DFT results

| Formula | Symmetry | System | Theory | Remark | Result |
|---|---|---|---|---|---|
| Cu2S | P4_32_12 | Cl at the S position (Cl_{S}) | r²SCAN with HSE06 band edges | - | unpaired electron number in the q = +1 state 0.00; unpaired electron number in the q = 0 state 1; unpaired electron number in the q = -1 state 0.00 |
| AgNiSbS3 | P2_12_12_1 | Ni on the Ag site (Ni_{Ag}) | r²SCAN with HSE06 band edges | further charges may be stable | unpaired electron number in the q = +1 state 2; unpaired electron number in the q = 0 state 1 |
| monoclinic CaGe2O5 | - | N at the O position (N_{O}), 8f (0.19, 0.44, 0.93) | r²SCAN with HSE06 band edges | - | unpaired electron number in the q = +3 state 0.00; unpaired electron number in the q = +2 state 1; unpaired electron number in the q = +1 state 0.00; unpaired electron number in the q = 0 state 1; unpaired electron number in the q = -1 state 0.00 |
| Zn2Si2AsP3 | C2 | Si on the Zn site (Si_{Zn}) | r²SCAN with HSE06 band edges | - | unpaired electron number in the q = +2 state 0.00; unpaired electron number in the q = +1 state 1; unpaired electron number in the q = 0 state 0.00 |
| calcium ferrite-type MgAl2O4 | Pnma | Mg on Al's site, site 4c at 0.06 0.25 0.38 | r²SCAN with HSE06 band edges | further charges may be stable | unpaired electron number in the q = 0 state 1; unpaired electron number in the q = -1 state 0.00 |
| ordered Cd0.5Zn0.5Se | P-4m2 | Se self-interstitial (Se_{i}) | r²SCAN+rVV10 with HSE06 band edges | - | unpaired electron number in the q = +1 state 1; unpaired electron number in the q = 0 state 0.00 |
| ordered CdTe0.25Se0.75 | P-43m | Te on the Cd site (Te_{Cd}) | r²SCAN+rVV10 with HSE06 band edges | - | unpaired electron number in the q = +2 state 0.00; unpaired electron number in the q = +1 state 1; unpaired electron number in the q = 0 state 0.00 |
| AgCuO2 | C2/m | O vacancy (V_{O}) | r²SCAN with HSE06 band edges | - | unpaired electron number in the q = 0 state 0.00; unpaired electron number in the q = -1 state 1 |
| La6MoO12 | R-3 | La self-interstitial (La_{i}) | r²SCAN with HSE06 band edges | further charges may be stable | unpaired electron number in the q = +3 state 0.00; unpaired electron number in the q = +2 state 1; unpaired electron number in the q = +1 state 0.00 |
| Ba3Bi2(PO4)4 | C2/c | Ba on the Bi site (Ba_{Bi}) | r²SCAN with HSE06 band edges | further charges may be stable | unpaired electron number in the q = 0 state 1; unpaired electron number in the q = -1 state 0.00 |
| LaB3O6 | C2/c | C at the O position (C_{O}), 8f (0.1, 0.31, 0.99) | r²SCAN with HSE06 band edges | - | unpaired electron number in the q = +4 state 0.00; unpaired electron number in the q = +2 state 0.00; unpaired electron number in the q = +1 state 1; unpaired electron number in the q = 0 state 0.00; unpaired electron number in the q = -1 state 1; unpaired electron number in the q = -2 state 0.00 |
| GaPSeS3 | P1 | N at the Se position (N_{Se}) | r²SCAN with HSE06 band edges | further charges may be stable | unpaired electron number in the q = 0 state 1; unpaired electron number in the q = -1 state 0.00 |